formula, symmetry, method, result
NaLiAg2I4, I-4, r2SCAN+rVV10, unsigned quadrupole coupling constant (QCC) of Li 0.012 MHz; frequency of the uppermost Li NQR line 0.006 MHz; V_zz at the I nucleus -14.2 ×10²¹ V/m²; EFG asymmetry parameter η at the I site 0.82; unsigned quadrupole coupling constant (QCC) of I 237 MHz; frequency of the uppermost I NQR line 64.4 MHz
NaCuCd2F8, Cmmm, r²SCAN, unsigned quadrupole coupling constant (QCC) of Cu 16.3 MHz; frequency of the uppermost Cu NQR line 8.15 MHz; V_zz at the Cd nucleus -3.48 ×10²¹ V/m²; EFG asymmetry parameter η at the Cd site 0.32
Ba2LuReO6, Fm-3m, r²SCAN, unsigned quadrupole coupling constant (QCC) of Lu 43.6 MHz; frequency of the uppermost Lu NQR line 9.33 MHz; V_zz at the O nucleus 2.81 ×10²¹ V/m²; EFG asymmetry parameter η at the O site 0.08; unsigned quadrupole coupling constant (QCC) of O 1.74 MHz; frequency of the uppermost O NQR line 0.521 MHz
RbBe2InF8, C2/m, r²SCAN, unsigned quadrupole coupling constant (QCC) of Be 0.566 MHz; frequency of the uppermost Be NQR line 0.284 MHz; V_zz at the In nucleus -2.29 ×10²¹ V/m²; EFG asymmetry parameter η at the In site 0.63; unsigned quadrupole coupling constant (QCC) of In 42.8 MHz; frequency of the uppermost In NQR line 6.89 MHz
Ba2NpTaO6, C2/m, r2SCAN+U, unsigned quadrupole coupling constant (QCC) of Ta 175 MHz; frequency of the uppermost Ta NQR line 36.0 MHz
La2TiRh4Sb3, P-4m2, r²SCAN, unsigned quadrupole coupling constant (QCC) of Ti 7.06 MHz; frequency of the uppermost Ti NQR line 1.51 MHz
SbKrF7, P21/c, r2SCAN+rVV10, unsigned quadrupole coupling constant (QCC) of Kr 1063 MHz; frequency of the uppermost Kr NQR line 177 MHz
VCuZn, I4mm, r²SCAN, unsigned quadrupole coupling constant (QCC) of Cu 1.09 MHz; frequency of the uppermost Cu NQR line 0.551 MHz; V_zz at the Zn nucleus -1.67 ×10²¹ V/m²; EFG asymmetry parameter η at the Zn site 0.02; unsigned quadrupole coupling constant (QCC) of Zn 4.94 MHz; frequency of the uppermost Zn NQR line 1.48 MHz
BaCa2LaAu4, R-3m, r²SCAN, unsigned quadrupole coupling constant (QCC) of Ca 2.75 MHz; frequency of the uppermost Ca NQR line 0.589 MHz; V_zz at the La nucleus -1.79 ×10²¹ V/m²; EFG asymmetry parameter η at the La site 0.00; unsigned quadrupole coupling constant (QCC) of La 8.92 MHz; frequency of the uppermost La NQR line 1.91 MHz
La2MnZn3Ge4, P-4m2, r²SCAN, unsigned quadrupole coupling constant (QCC) of Mn 11.9 MHz; frequency of the uppermost Mn NQR line 3.58 MHz
KH2PO3S, Cm, r²SCAN, unsigned quadrupole coupling constant (QCC) of H 0.153 MHz; frequency of the uppermost H NQR line 0.119 MHz; V_zz at the P nucleus -3.60 ×10²¹ V/m²; EFG asymmetry parameter η at the P site 0.48; V_zz at the S nucleus 17.9 ×10²¹ V/m²; EFG asymmetry parameter η at the S site 0.04
GaMo4Se4S4, F-43m, r²SCAN, unsigned quadrupole coupling constant (QCC) of S 8.11 MHz; frequency of the uppermost S NQR line 4.09 MHz
SrCu2Sb2, I4/mmm, r²SCAN, unsigned quadrupole coupling constant (QCC) of Cu 3.03 MHz; frequency of the uppermost Cu NQR line 1.52 MHz; V_zz at the Sb nucleus 25.5 ×10²¹ V/m²; EFG asymmetry parameter η at the Sb site 0.00; unsigned quadrupole coupling constant (QCC) of Sb 335 MHz; frequency of the uppermost Sb NQR line 100 MHz
NiGeO3, Pmma, r2SCAN+U, unsigned quadrupole coupling constant (QCC) of Ge 30.9 MHz; frequency of the uppermost Ge NQR line 4.89 MHz
OsSbS, P21/c, r²SCAN, unsigned quadrupole coupling constant (QCC) of S 4.37 MHz; frequency of the uppermost S NQR line 2.39 MHz
Ca3Co(CN)3, P63/m, r²SCAN, unsigned quadrupole coupling constant (QCC) of Co 4.20 MHz; frequency of the uppermost Co NQR line 0.899 MHz; V_zz at the C nucleus -5.13 ×10²¹ V/m²; EFG asymmetry parameter η at the C site 0.26; V_zz at the N nucleus 3.40 ×10²¹ V/m²; EFG asymmetry parameter η at the N site 0.96
Rb2NaInI4, P2/m, r2SCAN+rVV10, unsigned quadrupole coupling constant (QCC) of In 18.0 MHz; frequency of the uppermost In NQR line 2.87 MHz